First-principles data

SrLa2SnO6 (space group R3)
functional: r2SCAN
formation enthalpy: -3.01 eV atom⁻¹

Ba3Al2As4 (space group Pnma), (011) surface, ending in Ba over As
functional: r2SCAN+rVV10
theoretical surface band gap: 1.43 eV

Y8NSe3S3 (space group R-3m)
functional: r2SCAN
reflectance at a wavelength of 450 nm: 40 %
reflectance at a wavelength of 550 nm: 47 %
reflectance at a wavelength of 633 nm: 59 %
reflectance at a wavelength of 650 nm: 60 %

hexagonal yttrium disilicide
functional: WC
density of states within about 0.4 eV of the Fermi energy: 0.530 states/eV per atom

CaAlO(BO3) (space group Ccc2)
functional: r2SCAN
average QTAIM atomic volume of Ca: 12.5 Å3
average QTAIM atomic volume of Al: 3.5 Å3
average QTAIM atomic volume of B: 1.6 Å3
average QTAIM atomic volume of O: 17.5 Å3

CaGeSiO5 (space group C2/c), N at the O position, 8f (0.19, 0.43, 0.91)
functional: r2SCAN with HSE06 band edges
remark: further charges may be stable
ZPL (e⁻ capture at q = 0): 3.34 eV
reorganisation energy λ for electron capture by a centre of charge 0: 1.48 eV
average vibrational quantum for electron capture by a centre of charge 0: 70 meV
HR factor S, lower limit (e⁻ capture, charge state 0): 21.2
configuration-coordinate crossing-point barrier for electron capture by the 0 charge state: 0.59 eV
Eem (radiative e⁻ capture, initial charge 0): 1.86 eV

La8NbV7O32 (space group P1)
functional: HSE06
density: 5.11 g/cm³
energy relative to competing phases: 38 meV/atom

Sn3SiS4Te4 (space group P1)
functional: HSE06+D3(BJ)
electron band mass: 0.47 m0